DFT results

1. C7H14INaO6 (C2221): r²SCAN+rVV10 B/G 2.84, longitudinal sound velocity v_L 3.16 km s⁻¹, transverse speed of sound 1.55 km s⁻¹, mean sound velocity v_m 1.74 km s⁻¹, Θ_D 238 K, minimum phonon thermal conductivity 0.74 W/mK
2. AcCs2O6Pu (Fm-3m): r²SCAN+U magnitude of the Pu spin magnetic moment with spin-orbit coupling 1.19 Bohr magnetons
3. NbCu2CoAl2 (Pmma): TM D(E) averaged from about 0.4 eV below to about 0.4 eV above E_F 0.572 states/eV per atom
4. Cd2HgTe3 (Cmc21): r²SCAN+rVV10 and r²SCAN strongest infrared line wavenumber 125 1/cm, integrated intensity of the strongest infrared absorption band 162 km/mol, sum of IR intensities 744 km/mol, frequency of the highest polar LO mode 161 1/cm
5. Y8Zn2Ga (C2/m): r2SCAN B_0 50 GPa
6. PtNi2B (Cmcm), (001) surface, 10.5 Å film: LDA D(E) averaged from about 0.2 eV below to about 0.2 eV above E_F 0.627 states/eV per atom
7. CuS2Br (P21/c): r²SCAN+rVV10 ΔE_f -0.2 eV atom⁻¹
8. ordered Sr0.5Ca0.5AuGa (P-3m1): BEEF-vdW ΔE_f -0.7 eV atom⁻¹
9. Mg4RbTl5 (P4/mmm): r2SCAN hyperbolic bandwidth 0.00 eV, average imaginary part of the interband relative permittivity (800–2500 nm) 55
10. Ca3Sc2O6 (I4/mmm): HSE06+BSE binding energy E_bind of the lowest momentum-direct exciton 0.730 eV, refractive index at λ = 589 nm from the Bethe–Salpeter equation 1.985
11. SnTa3Te6 (P63/mcm): r²SCAN+rVV10 average volume of tin atoms by Bader partitioning 26.8 Å³, average volume of tantalum atoms by Bader partitioning 16.5 Å³, average volume of tellurium atoms by Bader partitioning 35.0 Å³
12. ordered Bi2Te1.5Se1.5 (Cm), electrons: r²SCAN+SOC (remark: The undoped crystal's own electrons and holes change the coefficient by 10 μV/K or more up to 10¹⁸ per cm³ at 300 K, up to 10¹⁹ at 600 K and up to 10²⁰ at 900 K, and the second set's often at heavier doping and lower temperature too. Those values hang on the gap, and on giving electrons and holes the same relaxation time. r2SCAN usually makes a gap too narrow. HSE06 gives these bands a gap of 0.21 eV) thermopower at room temperature for a doping level of 1e+18 cm⁻³ -296 uV/K, thermopower at room temperature for a doping level of 1e+19 cm⁻³ -176 uV/K, thermopower at room temperature for a doping level of 1e+20 cm⁻³ -57 uV/K
13. FeCo8 (I4/mmm): EAM (force field) volume per atom 11 Å^3/atom
14. Ag7Au (Fm-3m): r2SCAN nearest-neighbour Ag–Ag distance 2.90 Å, shortest Ag–Au bond length 2.90 Å
15. Al2Ga3N3Sb2 (Cm): SevenNet-l3i5 (machine-learned potential) G_Hill 17.89 GPa, VRH Young's modulus 47.16 GPa, Poisson's ratio from the Hill-averaged bulk and shear moduli 0.318, longitudinal sound velocity v_l (polycrystalline) 3.617 km s⁻¹, polycrystalline transverse sound velocity 1.868 km s⁻¹, θ_D^el 238.6 K
16. GePtSe (Pca21), temp. 600 K: r2SCAN cubic anharmonicity of the forces at classical thermal amplitudes as a percentage of the harmonic term 18, four-phonon percentage of the total scattering rate of heat-carrying phonons 4, tunnelling contribution as a percentage of thermal conductivity 1
17. BaTe3 (P-421m), holes: HSE06+SOC thermopower at 600 K for a doping level of 1e+18 cm⁻³ 747 uV/K, thermopower at 600 K for a doping level of 1e+19 cm⁻³ 549 uV/K, thermopower at 600 K for a doping level of 1e+20 cm⁻³ 351 uV/K, thermopower at 600 K for a doping level of 1e+21 cm⁻³ 161 uV/K
18. InNTi4 (Cmcm), neutral vacancy on the Ti sublattice, 8f site at (0, 0.2, 0.5), Ti-rich conditions: r2SCAN formation energy 1.5 eV
19. ZnTeO4 (P2/c): r2SCAN B_0 148 GPa
20. Hf4N8Zr3 (C2/m): r2SCAN total magnetic moment per atom 0.0 μB per atom
21. amorphous Zr50Ti39La11 oxide: r²SCAN+rVV10 (remark: a learned potential made the glass) average Born effective charge of La 4.45 e, average Born effective charge of O -2.59 e, average Born effective charge of Ti 4.88 e, average Born effective charge of Zr 5.28 e
22. Pd5Sn (C2/m): r2SCAN palladium 4d density of states at the Fermi energy per eV per palladium atom 0.50, tin 5s density of states at the Fermi energy per eV per tin atom 0.12, tin 5p density of states at the Fermi energy per eV per tin atom 0.26
23. epitaxial barium titanate/silicon(100) interface, with 4 added O atoms: r²SCAN+rVV10 (remark: not checked against measurements) film electronic permittivity (out-of-plane) 4.96
24. NSc2VZn (P4/mmm): PBEsol+SOC total magnetic moment per atom 0.3 μB per atom